Formula & Space group & Method & Result \\
\hline
lead titanium oxide (PbTi$_3$O$_7$) & P2$_1$/m & DFT (r2SCAN) & band edge's slope at 300 K (valence edge at a fixed lattice) 0.32 meV/K; band edge's zero point shift (valence edge at a fixed lattice) 245 meV; band edge's shift at 300 K (valence edge at a fixed lattice) 297 meV \\
CdMgSi$_2$As$_4$ & I$\bar{4}$ & DFT (r2SCAN) & band edge's slope at 300 K (conduction edge at a fixed lattice) -0.21 meV/K; band edge's zero point shift (conduction edge at a fixed lattice) -35 meV; band edge's shift at 300 K (conduction edge at a fixed lattice) -79 meV \\
ordered In$_{0.875}$Al$_{0.125}$As & F$\bar{4}$3m & DFT (r2SCAN) & band edge's slope at 300 K (conduction edge at a fixed lattice) -0.05 meV/K; band edge's zero point shift (conduction edge at a fixed lattice) -9 meV; band edge's shift at 300 K (conduction edge at a fixed lattice) -20 meV \\
calcium metagermanate wollastonite & - & DFT (r2SCAN) & band edge's slope at 300 K (valence edge at a fixed lattice) 0.73 meV/K; band edge's zero point shift (valence edge at a fixed lattice) 432 meV; band edge's shift at 300 K (valence edge at a fixed lattice) 562 meV \\
magnesium molybdenum nitride (Mg$_3$MoN$_4$) & Pmn2$_1$ & DFT (r2SCAN) & band edge's slope at 300 K (conduction edge at a fixed lattice) -0.24 meV/K; band edge's zero point shift (conduction edge at a fixed lattice) -230 meV; band edge's shift at 300 K (conduction edge at a fixed lattice) -269 meV \\
MgWO$_4$ (magnesium tungsten oxide) & P2/c & DFT (r2SCAN) & band edge's slope at 300 K (conduction edge at a fixed lattice) -0.13 meV/K; band edge's zero point shift (conduction edge at a fixed lattice) -254 meV; band edge's shift at 300 K (conduction edge at a fixed lattice) -268 meV \\
PdCs$_2$I$_2$Cl$_4$ & I4/mmm & DFT (r2SCAN) & band edge's slope at 300 K (conduction edge at a fixed lattice) -0.23 meV/K; band edge's zero point shift (conduction edge at a fixed lattice) -43 meV; band edge's shift at 300 K (conduction edge at a fixed lattice) -95 meV \\
Ca2TiO4 & Pnma & DFT (r2SCAN) & band edge's slope at 300 K (valence edge at a fixed lattice) 0.36 meV/K; band edge's zero point shift (valence edge at a fixed lattice) 311 meV; band edge's shift at 300 K (valence edge at a fixed lattice) 367 meV \\